Simulation summary

crystal; space group; system; theory; remark; result
PaCu4Ag; F-43m; -; r2SCAN; -; "E_hull 0.0 meV per atom; energy of cohesion 4.21 eV/atom; density ρ 11.01 g/cm^3; formation energy E_f calculated with spin–orbit coupling (SOC) -0.095 eV/atom"
Sr2Au; Cmce; in the unit cell of Ba2Au; r2SCAN; -; electronic density of states near the Fermi level (within about 0.2 eV) 0.753 states/eV per atom
Na4In3GaO8; R-3m; -; r2SCAN; -; atomic volume 11.8 Å³ per atom
In3AlSb4; I-42m; -; HSE06 + spin-orbit coupling; -; "intrinsic Seebeck coefficient at 600 K with DOS scattering -524 μV K⁻¹; intrinsic Seebeck coefficient at 900 K with DOS scattering -346 μV K⁻¹"
Li3LuAs2; P-3m1; -; PBEsol; -; atomic volume 16.4 Å³ per atom
(NH4)2CuBr4·2H2O; P42/mnm; -; r2SCAN+rVV10; -; "E_hull 6 meV per atom; energy of cohesion 3.25 eV/atom; density ρ 2.99 g/cm^3"
HgCdS2; Pna21; -; r2SCAN and r2SCAN+rVV10; -; "ε∞ 6.98; ionic dielectric constant 6.24; index of refraction (n) 2.64; double refraction 0.006; reflectivity below the band gap 0.203; electronic polarizability αe 16.1 Å³ per formula unit"
SiC2N4; Pn-3m; at 4 GPa; r2SCAN; -; low-frequency dielectric constant 4.5
La4AsS3; I4/mmm; -; r2SCAN+rVV10; -; "N_5d(EF) of La in states/(eV·La atom) 0.70; N_4f(EF) of La in states/(eV·La atom) 0.16; N_4s(EF) of As in states/(eV·As atom) 0.003; N_4p(EF) of As in states/(eV·As atom) 0.11; N_3p(EF) of S in states/(eV·S atom) 0.055"
BaSr2AlO4F; I4/mcm; -; r2SCAN; -; ΔEf -3.36 eV/atom
Cs2Hg3Ge2S8; P-1; at 300 K; r2SCAN+rVV10; -; "lattice thermal conductivity (κl) along [100] 0.53 W m⁻¹ K⁻¹; κL along b 0.42 W m⁻¹ K⁻¹; lattice part of the thermal conductivity along c 0.39 W m⁻¹ K⁻¹"
Au3AgZn2; P4/mmm; in the unit cell of Au3AgCu2; HSE06; -; frequency of the lowest Γ-point optical mode (negative values denote imaginary frequencies) 49.07 cm^-1
SrInAl; Ima2; -; r2SCAN; -; "reflectance at 450 nm 61 %; reflectance at 550 nm 63 %; reflectance at 633 nm 57 %; reflectance at 650 nm 57 %"
Tl2Te3O7; P-1; -; r2SCAN+rVV10; -; "elastic shear modulus 18 GPa; Young's modulus of elasticity 44 GPa"
Cu2BeSiTe4; I-42m; -; r2SCAN+rVV10; -; bulk elastic modulus 62 GPa
BaNi5Sn2; Immm; -; r2SCAN; -; density ρ 7.96 g/cm^3
CuAgCdGeS2Te2; C2; -; PBEsol; -; frequency of the lowest Γ-point optical mode (negative values denote imaginary frequencies) 26.66 cm^-1
Mg4La2PtPd; Amm2; (010) surface, 4.3 Å film; HISS; doubtful; electronic density of states near the Fermi level (within about 0.2 eV) 0.487 states/eV per atom
V2NbSi2; P4/mbm; -; HSE06; -; theoretical energy gap 0.00 eV
Ba2MgGa4Al3; P-4m2; -; r2SCAN; -; "C_abs/V of a small sphere in water (400–700 nm) 12 μm²/μm³; C_abs/V of a small sphere in water (700–1350 nm) 5.5 μm²/μm³"
alphaII-VO(PO4); -; substitutional Co on the vanadium site; r2SCAN+rVV10 with HSE06 band edges; -; "0–0 transition energy for hole capture starting from charge state -2 2.40 eV; relaxation energy for hole capture in charge state -2 0.65 eV; mean phonon energy of the q → q + 1 hole-capture transition with q = -2 90 meV; lower bound on the Huang–Rhys factor S for hole capture in charge state -2 7.2; classical barrier for nonradiative hole capture in charge state -2 1.19 eV; PL band maximum ħω_max for radiative capture of a VBM hole in charge state -2 1.76 eV"
TiTaN; P3m1; -; PBEsol + spin-orbit coupling; -; "plasma energy ħω_p along a 2.7 eV; plasma energy along the c axis 3.5 eV"
GaAlSi2C2N2; Pm; -; r2SCAN; -; "ionisation energy of a hydrogen-like donor 56.9 meV; aB* of a hydrogen-like donor 12.4 Å; static dielectric constant for point-charge screening 10.2"
FeOs2Be3; P63/mmc; -; r2SCAN; -; "ε″ (interband, 3 eV) 16; ε″ (interband, 5 eV) 11"